First-principles data

Calculations on glassy IZO (In:Zn = 50:50) with r2SCAN+rVV10 (remark: a learned potential made the glass) yield a harmonic c<sub>V</sub> at 100 K of 0.192 J g⁻¹ K⁻¹, a harmonic c<sub>V</sub> at 150 K of 0.274 J g⁻¹ K⁻¹, a harmonic c<sub>V</sub> at 200 K of 0.336 J g⁻¹ K⁻¹, a harmonic c<sub>V</sub> at 250 K of 0.379 J g⁻¹ K⁻¹, a harmonic c<sub>V</sub> at 300 K of 0.410 J g⁻¹ K⁻¹ and a harmonic c<sub>V</sub> at 400 K of 0.447 J g⁻¹ K⁻¹. Calculations on Sc<sub>7</sub>B<sub>8</sub>O<sub>3</sub> (space group P-6m2) with r2SCAN yield a mass density of 3.99 g/cm3, an E<sub>hull</sub> (compound itself excluded from the hull) of 21 meV atom⁻¹, a cohesive energy of 6.48 eV/atom and a density of states at the Fermi level of 0.22 per eV per atom. With r2SCAN, we obtain for pyrite-type AuSb<sub>2</sub> a F<sub>vib</sub> including zero-point energy at 50 K of 18 meV atom⁻¹, a F<sub>vib</sub> including zero-point energy at 100 K of 11 meV atom⁻¹, a F<sub>vib</sub> including zero-point energy at 200 K of -18 meV atom⁻¹, a F<sub>vib</sub> including zero-point energy at 298 K of -58 meV atom⁻¹, a F<sub>vib</sub> including zero-point energy at 600 K of -227 meV atom⁻¹ and a F<sub>vib</sub> including zero-point energy at 1000 K of -511 meV atom⁻¹. With r2SCAN, we obtain for Zn<sub>2</sub>PN<sub>3</sub> (space group Cc) a K<sub>0</sub> of 192 GPa. With HSE06, we obtain for Ruddlesden-Popper Ba<sub>2</sub>ZrO<sub>4</sub> (space group I4/mmm) (-1.5% (001) biaxial strain) (remark: without LO-TO splitting) a highest-frequency Γ mode without LO–TO splitting of 560 cm⁻¹. With r2SCAN, we obtain for Ca<sub>2</sub>NiRh<sub>4</sub>As<sub>3</sub> (space group P-4m2) a zz component of the Ca electric-field-gradient tensor in its principal axis system of -0.70 ×10²¹ V/m², an asymmetry parameter of the electric field gradient at Ca of 0.21, an abs(C<sub>Q</sub>) for Ca of 0.689 MHz, a highest NQR transition frequency for Ca of 0.147 MHz, a zz component of the Ni electric-field-gradient tensor in its principal axis system of 1.72 ×10²¹ V/m² and an asymmetry parameter of the electric field gradient at Ni of 0.00. With r2SCAN, we obtain for Y<sub>5</sub>Ir<sub>4</sub>Sn (space group P4/mmm) a n(Sn 5p) per atom summed over filled states of 2.8 and an occupied Sn 5p band center relative to the Fermi level of -2.46 eV. With r2SCAN and r2SCAN+rVV10, we obtain for Cs<sub>3</sub>Bi (space group Fm-3m) an ε<sub>s</sub> of 16.2.